Computed values

Within DFT-r2SCAN, Li6CaHfO6 (R3) is found to have a total magnetic moment per atom of 0.00 μ_B/atom. Within DFT-r2SCAN, NaAgSe (Pca2_1) is found to have a mh* along the heaviest direction of 1.48 mₑ, an energy separation to the next band at the valence band maximum of 0.39 eV, a minimum interband spacing to the next-higher band over near-edge electron states of 1.23 eV, a closest approach in energy of the top valence band to the next lower band around the VBM of 0.31 eV and a heavier-carrier mean m* of 0.80 mₑ. Within r²SCAN+D4, C2N4TeS (P2_1/m) is found to have a total magnetic moment per atom of 0.00 μ_B/atom. Within SevenNet-l3i5 (machine-learned potential), NaLiAl2O4 (C2/m) is found to have a lowest zone-centre optic mode frequency (negative when imaginary) of 184.3 cm^-1. NaTl2InF6 (Fm-3m) was studied in DFT-HSE06 (remark: without LO-TO splitting), where its highest optical phonon frequency at Γ equals 499 cm^-1. HfTaN2 (P63/mmc) was studied in DFT-r2SCAN, where its atomic volume equals 11.3 A^3/atom. Within DFT-PBE, K2MnBr6 (Fm-3m) is found to have a maximum local moment m_max of 2.94 μB, a Js of 0.00 T and an energy gain of the FM state over the most stable alternative spin configuration of -5 meV per magnetic atom. Within r²SCAN+rVV10, an atomically thin sheet of Bi2Sb2SeTe5 (C2/m) (1 layer thick) is found to have a surface EA of 4.30 eV.